Computed values

EuKSiS4 (space group P21) was studied in B3LYP, where its cell volume V equals 385.0 Å³, its number of atoms in the cell equals 14 and its volume per atom equals 27.50 Å³. ScCr6Ge6 (space group P6/mmm) was studied in r2SCAN+rVV10, where its unit cell volume equals 177.8 Å³, its number of formula units Z equals 1 and its volume per atom equals 13.67 Å³. Al5CuNi2Ru2 (space group P2/m) was studied in PBEsol, where its volume of the unit cell equals 125.5 Å³ and its number of formula units Z equals 1. Within r²SCAN, HfRu3Al2 (space group P4/mmm) is found to have a unit-cell volume of 87.18 Å³ and a number of formula units Z of 1. LiBO2 (space group I-42d) was studied in PBE, where its volume of the conventional unit cell (16 atoms) equals 117.3 Å³. SnLa (space group P21/m) was studied in PBEsol, where its cell volume V (4 atoms) equals 123.8 Å³ and its volume per atom equals 30.94 Å³. Ni2MnCs3F9 (space group P63/mmc) was studied in PBE+U, where its unit cell volume equals 495.9 Å³ and its number of atoms in the cell equals 30. Within r2SCAN+rVV10, Sn2ScTlCl8 (space group P-1) is found to have a unit cell volume (Z = 1) of 323.9 Å³.